First-principles data

formula & space group & functional & result \\
\hline
InN & F-43m & PET-OMAD-S (machine-learned potential) & cell volume (8 atoms) 124.3 Å³ \\
HfN$_2$TiZr$_2$ & Amm2 & N12 & unit cell volume 174.4 Å³; number of formula units Z 2 \\
AuCaRbS$_2$ & Cmme & r2SCAN+SOC & unit cell volume 595.0 Å³; number of formula units Z 4; volume per atom 29.75 Å³ \\
AlO$_{21}$Si$_6$Y$_5$ & C2 & DFT (PBEsol) & unit cell volume (Z = 2) 807.2 Å³ \\
Ag$_2$H & P$\bar{3}$m1 & DFT-LDA & cell volume V 34.96 Å³; number of formula units Z 1 \\
Hf$_2$La$_2$O$_7$ & C2/m & DFT (PBEsol) & volume of the conventional unit cell (22 atoms) 389.1 Å³ \\
In$_2$MoO$_6$ & P321 & DFT (r2SCAN) & volume of the unit cell 329.7 Å³; number of formula units Z 3 \\
MgNiF6 & R-3 & r2SCAN+U+rVV10 & volume of the conventional unit cell (hexagonal axes, 24 atoms) 255.6 Å³; volume per atom 10.65 Å³ \\
La$_4$O$_9$Y$_2$ & C2/m & DFT (PBEsol) & conventional cell volume 450.0 Å³; number of formula units Z 2; volume per atom 15.00 Å³ \\
NiSb$_2$V$_2$ & P$\bar{6}$m2 & DFT (r2SCAN) & volume of the unit cell (5 atoms) 89.30 Å³ \\
CoGaNb$_6$ & Pm$\bar{3}$ & DFT (r2SCAN) & unit cell volume 133.9 Å³; number of formula units Z 1; volume per atom 16.74 Å³ \\
NaO$_{12}$SSi$_2$TaTi & Cc & DFT (r2SCAN) & unit cell volume (Z = 4) 972.7 Å³; volume per atom 13.51 Å³ \\
O$_6$SrTiY$_2$ & P2$_1$ & r2SCANh & cell volume V 258.6 Å³; number of atoms in the cell 20 \\
layered perovskite LaLiNb$_2$O$_7$ & I$\bar{4}$m2 & MACE-MPA-0 (machine-learned potential) & conventional cell volume (Z = 2) 305.7 Å³ \\
TaNb4Se4 & I4/m & DFT (r2SCAN) & unit cell volume (Z = 2) 340.3 Å³; volume per atom 18.91 Å³ \\
CCr$_2$Hf$_4$N & P$\bar{3}$m1 & DFT (PBE) & cell volume (8 atoms) 124.8 Å³; volume per atom 15.60 Å³ \\
C$_2$PSbY$_4$ & P$\bar{6}$m2 & HISS & unit cell volume (8 atoms) 167.1 Å³ \\
ClH$_2$NRb$_2$ & Cmcm & r2SCAN+rVV10 & unit cell volume 463.0 Å³; number of atoms in the cell 24 \\
Mg$_2$O$_6$TiZr & Amm2 & SevenNet-l3i5 (machine-learned potential) & unit cell volume 280.8 Å³; number of formula units Z 2 \\
ordered Ga$_{0.5}$Al$_{0.5}$P & P3m1 & PET-OMat-S (machine-learned potential) & cell volume (4 atoms) 83.57 Å³ \\
C$_4$Hf$_3$Zr & P$\bar{6}$m2 & TM & cell volume 99.23 Å³; number of formula units Z 1 \\
SbTe$_2$Tl & P$\bar{1}$ & r2SCAN+rVV10 & conventional cell volume (16 atoms) 540.8 Å³ \\
C54 NbSi$_2$ & Fddd & DFT (r2SCAN) & cell volume (Z = 8) 352.0 Å³ \\
Rh2ZnGa & P4/mmm & DFT (r2SCAN) & cell volume V 53.43 Å³; number of formula units Z 1; volume per atom 13.36 Å³ \\